DFT results

Calculations on L12 TiIr3 (space group Pm-3m) with r²SCAN yield a resistivity rise at 300 K of 0.36 % per K, a resistivity at 77 K of 1.9 μΩ cm, a resistivity of 8nm wire along best of three axes at 300 K of 25 μΩ cm, a current weighted mean free path at 300 K of 7.7 nm, a Drude lifetime at 300 K of 10 fs and an electronic thermal conductivity by Wiedemann Franz at 300 K of 55 W/(m K).
With r²SCAN, we obtain for pyrite-type PtBi2 a resistivity rise at 300 K of 0.34 % per K, a resistivity at 77 K of 4.8 μΩ cm, a resistivity of 8nm wire along best of three axes at 300 K of 65 μΩ cm, a current weighted mean free path at 300 K of 16 nm, a Drude lifetime at 300 K of 19 fs and an electronic thermal conductivity by Wiedemann Franz at 300 K of 33 W/(m K).
With r²SCAN, we obtain for Zr5Sb3As (space group No. 193) a resistivity rise at 300 K of 0.36 % per K, a resistivity at 77 K of 13 μΩ cm, a resistivity of 8nm wire along best of three axes at 300 K of 66 μΩ cm, a current weighted mean free path at 300 K of 2.7 nm, a Drude lifetime at 300 K of 6.1 fs and an electronic thermal conductivity by Wiedemann Franz at 300 K of 9.7 W/(m K).
With PBEsol+SOC, we obtain for hexagonal close-packed Re a resistivity rise at 300 K of 0.36 % per K, a resistivity at 77 K of 2.2 μΩ cm, a resistivity of 8nm wire along best of three axes at 300 K of 21 μΩ cm, a current weighted mean free path at 300 K of 6.0 nm, a Drude lifetime at 300 K of 8.3 fs and an electronic thermal conductivity by Wiedemann Franz at 300 K of 51 W/(m K).
With r²SCAN, we obtain for MgZn2-type ZrRe2 a resistivity rise at 300 K of 0.35 % per K, a resistivity at 77 K of 12 μΩ cm, a resistivity of 8nm wire along best of three axes at 300 K of 70 μΩ cm, a current weighted mean free path at 300 K of 1.9 nm, a Drude lifetime at 300 K of 4.2 fs and an electronic thermal conductivity by Wiedemann Franz at 300 K of 11 W/(m K).
With r²SCAN, we obtain for Hf3B4 (space group Immm) a resistivity rise at 300 K of 0.45 % per K, a resistivity at 77 K of 1.5 μΩ cm, a resistivity of 8nm wire along best of three axes at 300 K of 17 μΩ cm, a current weighted mean free path at 300 K of 12 nm, a Drude lifetime at 300 K of 18 fs and an electronic thermal conductivity by Wiedemann Franz at 300 K of 52 W/(m K).
Calculations on anti-NiAs-type RhB with r²SCAN yield a resistivity rise at 300 K of 0.41 % per K, a resistivity at 77 K of 0.86 μΩ cm, a resistivity of 8nm wire along best of three axes at 300 K of 18 μΩ cm, a current weighted mean free path at 300 K of 26 nm, a Drude lifetime at 300 K of 28 fs and an electronic thermal conductivity by Wiedemann Franz at 300 K of 99 W/(m K).
Calculations on Pt5AlP (space group P4/mmm) with r²SCAN yield a resistivity rise at 300 K of 0.35 % per K, a resistivity at 77 K of 4.3 μΩ cm, a resistivity of 8nm wire along best of three axes at 300 K of 50 μΩ cm, a current weighted mean free path at 300 K of 22 nm, a Drude lifetime at 300 K of 25 fs and an electronic thermal conductivity by Wiedemann Franz at 300 K of 35 W/(m K).
Calculations on Y4PdAl (space group No. 216) with r²SCAN yield a resistivity rise at 300 K of 0.35 % per K, a resistivity at 77 K of 46 μΩ cm, a resistivity of 8nm wire along best of three axes at 300 K of 270 μΩ cm, a current weighted mean free path at 300 K of 1.8 nm, a Drude lifetime at 300 K of 8.3 fs and an electronic thermal conductivity by Wiedemann Franz at 300 K of 3.1 W/(m K).
Calculations on BaRu4P12 (space group Im-3) with r²SCAN yield a resistivity rise at 300 K of 0.41 % per K, a resistivity at 77 K of 7.8 μΩ cm, a resistivity of 8nm wire along best of three axes at 300 K of 160 μΩ cm, a current weighted mean free path at 300 K of 8.9 nm, a Drude lifetime at 300 K of 18 fs and an electronic thermal conductivity by Wiedemann Franz at 300 K of 8.4 W/(m K).
With r²SCAN, we obtain for Ba2PtIrN2 (space group No. 47) a resistivity rise at 300 K of 0.45 % per K, a resistivity at 77 K of 0.76 μΩ cm, a resistivity of 8nm wire along best of three axes at 300 K of 5.6 μΩ cm, a current weighted mean free path at 300 K of 33 nm, a Drude lifetime at 300 K of 41 fs and an electronic thermal conductivity by Wiedemann Franz at 300 K of 140 W/(m K).
With r²SCAN, we obtain for NiGa2 (space group No. 139) a resistivity rise at 300 K of 0.36 % per K, a resistivity at 77 K of 1.6 μΩ cm, a resistivity of 8nm wire along best of three axes at 300 K of 17 μΩ cm, a current weighted mean free path at 300 K of 11 nm, a Drude lifetime at 300 K of 11 fs and an electronic thermal conductivity by Wiedemann Franz at 300 K of 76 W/(m K).
With r²SCAN, we obtain for ScNiZn (space group No. 63) a resistivity rise at 300 K of 0.37 % per K, a resistivity at 77 K of 2.4 μΩ cm, a resistivity of 8nm wire along best of three axes at 300 K of 21 μΩ cm, a current weighted mean free path at 300 K of 7.4 nm, a Drude lifetime at 300 K of 13 fs and an electronic thermal conductivity by Wiedemann Franz at 300 K of 43 W/(m K).
With r²SCAN, we obtain for Nb3SiC (space group Cmcm) a resistivity rise at 300 K of 0.41 % per K, a resistivity at 77 K of 4.3 μΩ cm, a resistivity of 8nm wire along best of three axes at 300 K of 34 μΩ cm, a current weighted mean free path at 300 K of 4.6 nm, a Drude lifetime at 300 K of 9.3 fs and an electronic thermal conductivity by Wiedemann Franz at 300 K of 19 W/(m K).
With PBEsol+SOC, we obtain for CsCl-type CaHg (space group No. 221) a resistivity rise at 300 K of 0.34 % per K, a resistivity at 77 K of 4.1 μΩ cm, a resistivity of 8nm wire along best of three axes at 300 K of 24 μΩ cm, a current weighted mean free path at 300 K of 7.1 nm, a Drude lifetime at 300 K of 8.8 fs and an electronic thermal conductivity by Wiedemann Franz at 300 K of 41 W/(m K).
With r²SCAN, we obtain for KRh2As2 (space group No. 139) a resistivity rise at 300 K of 0.36 % per K, a resistivity at 77 K of 3.9 μΩ cm, a resistivity of 8nm wire along best of three axes at 300 K of 33 μΩ cm, a current weighted mean free path at 300 K of 11 nm, a Drude lifetime at 300 K of 18 fs and an electronic thermal conductivity by Wiedemann Franz at 300 K of 31 W/(m K).
Calculations on Y2Ga2Te (space group R-3m) with PBEsol+SOC yield a resistivity rise at 300 K of 0.36 % per K, a resistivity at 77 K of 4.8 μΩ cm, a resistivity of 8nm wire along best of three axes at 300 K of 75 μΩ cm, a current weighted mean free path at 300 K of 14 nm, a Drude lifetime at 300 K of 23 fs and an electronic thermal conductivity by Wiedemann Franz at 300 K of 25 W/(m K).